First-principles data

At the r2SCAN+rVV10 level, SrMnGe (space group P4/nmm) shows a mean atoms-in-molecules (AIM) basin volume for Sr of 21.1 Å³, a mean atoms-in-molecules (AIM) basin volume for Mn of 15.7 Å³ and a mean atoms-in-molecules (AIM) basin volume for Ge of 34.4 Å³.

At the r2SCAN level, Ca₃Zr₃WN₈ (space group R3̄m, rhombohedral) shows a mean atoms-in-molecules (AIM) basin volume for Ca of 11.9 Å³, a mean atoms-in-molecules (AIM) basin volume for Zr of 10.9 Å³, a mean atoms-in-molecules (AIM) basin volume for W of 9.8 Å³ and a mean atoms-in-molecules (AIM) basin volume for N of 15.6 Å³.

At the r2SCAN+rVV10 level, Tl2ReBr6 (space group Fm-3m) shows a mean atoms-in-molecules (AIM) basin volume for Tl of 31.1 Å³, a mean atoms-in-molecules (AIM) basin volume for Re of 14.6 Å³ and a mean atoms-in-molecules (AIM) basin volume for Br of 31.9 Å³.

According to r2SCAN, CaPt₃Al₆ (space group P2₁/m, monoclinic) has a mean atoms-in-molecules (AIM) basin volume for Ca of 13.6 Å³, a mean atoms-in-molecules (AIM) basin volume for Pt of 37.5 Å³ and a mean atoms-in-molecules (AIM) basin volume for Al of 8.2 Å³.

At the r2SCAN level, La₂ZnAl (space group P4/mmm, tetragonal) shows a mean atoms-in-molecules (AIM) basin volume for La of 25.6 Å³, a mean atoms-in-molecules (AIM) basin volume for Zn of 27.0 Å³ and a mean atoms-in-molecules (AIM) basin volume for Al of 30.3 Å³.

According to r2SCAN, BaMg₂PtGa (space group I4mm, tetragonal) has a mean atoms-in-molecules (AIM) basin volume for Ba of 27.2 Å³, a mean atoms-in-molecules (AIM) basin volume for Mg of 8.5 Å³, a mean atoms-in-molecules (AIM) basin volume for Pt of 41.2 Å³ and a mean atoms-in-molecules (AIM) basin volume for Ga of 36.2 Å³.

According to r2SCAN, CuAg₂Au (space group P4mm, tetragonal) has a mean atoms-in-molecules (AIM) basin volume for Cu of 11.7 Å³, a mean atoms-in-molecules (AIM) basin volume for Ag of 16.7 Å³ and a mean atoms-in-molecules (AIM) basin volume for Au of 18.6 Å³.

According to r2SCAN+rVV10, Y₅Sb₄Se (space group Immm, orthorhombic) has a mean atoms-in-molecules (AIM) basin volume for Y of 16.7 Å³, a mean atoms-in-molecules (AIM) basin volume for Sb of 41.5 Å³ and a mean atoms-in-molecules (AIM) basin volume for Se of 34.7 Å³.

According to r2SCAN, Ba₄SrAu₃ (space group Cc, monoclinic) has a mean atoms-in-molecules (AIM) basin volume for Ba of 39.7 Å³, a mean atoms-in-molecules (AIM) basin volume for Sr of 40.6 Å³ and a mean atoms-in-molecules (AIM) basin volume for Au of 52.9 Å³.

At the r2SCAN level, Cs₂U₃RuO₁₂ (space group R3̄m, rhombohedral) shows a mean atoms-in-molecules (AIM) basin volume for Cs of 40.1 Å³, a mean atoms-in-molecules (AIM) basin volume for U of 14.3 Å³, a mean atoms-in-molecules (AIM) basin volume for Ru of 10.6 Å³ and a mean atoms-in-molecules (AIM) basin volume for O of 15.8 Å³.

According to r2SCAN+U, Cs₆Ni₅F₁₆ (space group Cmce, orthorhombic) has a mean atoms-in-molecules (AIM) basin volume for Cs of 33.9 Å³, a mean atoms-in-molecules (AIM) basin volume for Ni of 8.8 Å³ and a mean atoms-in-molecules (AIM) basin volume for F of 14.6 Å³.

At the r2SCAN level, Zr₂S₃ (space group P2₁/m, monoclinic) shows a mean atoms-in-molecules (AIM) basin volume for Zr of 13.4 Å³ and a mean atoms-in-molecules (AIM) basin volume for S of 26.5 Å³.

According to r2SCAN, NaMo₃S₃ (space group P6₃/m, hexagonal) has a mean atoms-in-molecules (AIM) basin volume for Na of 10.4 Å³, a mean atoms-in-molecules (AIM) basin volume for Mo of 14.1 Å³ and a mean atoms-in-molecules (AIM) basin volume for S of 27.9 Å³.

According to r2SCAN, HfFeRhSn (space group F4̄3m, cubic) has a mean atoms-in-molecules (AIM) basin volume for Hf of 13.2 Å³, a mean atoms-in-molecules (AIM) basin volume for Fe of 14.1 Å³, a mean atoms-in-molecules (AIM) basin volume for Rh of 19.3 Å³ and a mean atoms-in-molecules (AIM) basin volume for Sn of 18.1 Å³.

According to r2SCAN+U, AcAlPuO₆ (space group P312, trigonal) has a mean atoms-in-molecules (AIM) basin volume for Al of 3.3 Å³, a mean atoms-in-molecules (AIM) basin volume for Ac of 22.7 Å³, a mean atoms-in-molecules (AIM) basin volume for Pu of 13.8 Å³ and a mean atoms-in-molecules (AIM) basin volume for O of 15.1 Å³.

According to r2SCAN, Sr₂Pt₄AuAs₃ (space group P4̄m2, tetragonal) has a mean atoms-in-molecules (AIM) basin volume for Sr of 17.8 Å³, a mean atoms-in-molecules (AIM) basin volume for Pt of 22.9 Å³, a mean atoms-in-molecules (AIM) basin volume for Au of 21.1 Å³ and a mean atoms-in-molecules (AIM) basin volume for As of 18.5 Å³.

At the r2SCAN level, SbP₂O₇ (space group Pna2₁, orthorhombic) shows a mean atoms-in-molecules (AIM) basin volume for Sb of 13.2 Å³, a mean atoms-in-molecules (AIM) basin volume for P of 2.8 Å³ and a mean atoms-in-molecules (AIM) basin volume for O of 15.9 Å³.

At the r2SCAN+rVV10 level, C24H34O2S2 (space group P-1) shows a mean atoms-in-molecules (AIM) basin volume for C of 9.1 Å³, a mean atoms-in-molecules (AIM) basin volume for H of 6.8 Å³, a mean atoms-in-molecules (AIM) basin volume for O of 17.9 Å³ and a mean atoms-in-molecules (AIM) basin volume for S of 23.6 Å³.

At the r2SCAN level, RbBi₂(SeO₃)F₅ (space group P2₁/c, monoclinic) shows a mean atoms-in-molecules (AIM) basin volume for Rb of 24.1 Å³, a mean atoms-in-molecules (AIM) basin volume for Bi of 17.0 Å³, a mean atoms-in-molecules (AIM) basin volume for Se of 15.2 Å³, a mean atoms-in-molecules (AIM) basin volume for O of 13.9 Å³ and a mean atoms-in-molecules (AIM) basin volume for F of 14.6 Å³.

At the r2SCAN+rVV10 level, CsTmS2 (space group P63/mmc) shows a mean atoms-in-molecules (AIM) basin volume for Cs of 34.0 Å³, a mean atoms-in-molecules (AIM) basin volume for Tm of 14.6 Å³ and a mean atoms-in-molecules (AIM) basin volume for S of 30.9 Å³.

At the r2SCAN level, HfZr₂ (space group Cmcm, orthorhombic) shows a mean atoms-in-molecules (AIM) basin volume for Hf of 26.5 Å³ and a mean atoms-in-molecules (AIM) basin volume for Zr of 21.4 Å³.

At the r2SCAN level, Ag₇In₂Ga₂ (space group C2/m, monoclinic) shows a mean atoms-in-molecules (AIM) basin volume for Ag of 18.9 Å³, a mean atoms-in-molecules (AIM) basin volume for In of 20.5 Å³ and a mean atoms-in-molecules (AIM) basin volume for Ga of 16.4 Å³.

According to r2SCAN, BaCu₂In (space group R3̄m, rhombohedral) has a mean atoms-in-molecules (AIM) basin volume for Ba of 31.5 Å³, a mean atoms-in-molecules (AIM) basin volume for Cu of 20.2 Å³ and a mean atoms-in-molecules (AIM) basin volume for In of 28.7 Å³.

At the r2SCAN+rVV10 level, Fr₆ICl₅ (space group C2/m, monoclinic) shows a mean atoms-in-molecules (AIM) basin volume for Fr of 45.6 Å³, a mean atoms-in-molecules (AIM) basin volume for I of 59.5 Å³ and a mean atoms-in-molecules (AIM) basin volume for Cl of 40.4 Å³.